First-principles data

compound & symmetry & system & functional & remark & result & lab value \\
\hline
Rb$_{2}$KCdF$_{5}$ (rubidium potassium cadmium fluoride) & P4/mmm & - & PBE0 & - & net moment 0.0 μB per atom & - \\
CuPt-ordered In2SbAs & R3m & (11-20) surface, 6.7 Å film & DFT (LDA) & doubtful: it includes the strain energy of another functional's geometry & surface energy 0.6 J/m² & - \\
InNbOF$_{4}$ & C2 & - & r2SCAN+rVV10 & - & net moment 0.0 μB per atom & - \\
EuCO$_{3}$ & R$\bar{3}$c & - & r2SCAN+rVV10 & - & density 5.02 g/cm³; energy above competing phases 69 meV/atom; cohesive energy 6.10 eV/atom & - \\
CrVO$_{4}$ (chromium vanadium oxide) & Cmmm & - & r2SCAN+U & - & shear modulus 105 GPa; Young's modulus 275 GPa & - \\
CaAl2Se4 & I-4 & - & DFT-PBEsol & without LO-TO splitting & top optical phonon 384 cm⁻¹ & - \\
diamond-cubic Ge & Fd-3m & - & DFT-PBEsol & - & lattice constant a 5.674 Å; density 5.282 g/cm³; mean distance to the nearest neighbour 2.457 Å & a = 5.658 Å (diamond, table headed low temperature), density = 5.32 g/cm³ (diamond, 298 K) \\
Mg-Os compound MgOs & P4/mmm & - & DFT (r2SCAN) & - & density 11.51 g/cm³; cohesive energy 4.55 eV/atom; states at Fermi level 0.737 per eV per atom & - \\
PbAlI$_{5}$ (lead aluminum iodide) & I$\bar{4}$ & - & r2SCAN+rVV10 & - & net moment 0.0 μB per atom & - \\
K2SeO3 & P-3m1 & - & DFT-PBE & - & density 2.80 g/cm³; energy above competing phases 9 meV/atom; cohesive energy 3.76 eV/atom & K2SeO3 (phase not stated): density = 2.851 g/cm³ \\
BGaP2 & P-4m2 & - & HSE06@PBE & - & computed smallest direct gap 1.423 eV & - \\
Sr$_{3}$NBi & Pm$\bar{3}$m & - & DFT-PBEsol & - & density 5.806 g/cm³; mean distance to the nearest neighbour 2.804 Å; lattice constant a 5.180 Å; mean distance from the Sr site to its 2 nearest neighbours 2.590 Å & a = 5.207 Å (cubic antiperovskite) \\
rutile GeO2 & P42/mnm & at 3 GPa & r2SCAN+D3(BJ) & - & computed band gap 2.6 eV & GeO2 (rutile, P42/mnm) at ambient pressure: band gap = 4.68 eV \\
CuInTe$_{2}$ (copper indium telluride) & P$\bar{4}$m2 & 2D sheet, N = 5 layers & optB88-vdW+U & - & surface ionization energy 4.7 eV & - \\
β-LiAl & Fd-3m & +2% uniaxial strain along [110] & PET-OMat-S (machine-learned potential) & - & energy relative to the unstrained cell 1.555 meV/atom; uniaxial stress, positive in tension 1.543 GPa & - \\
GdU$_{2}$O$_{5}$F & Imm2 & - & hybrid DFT (HSE06) & - & computed band gap 2.6 eV & - \\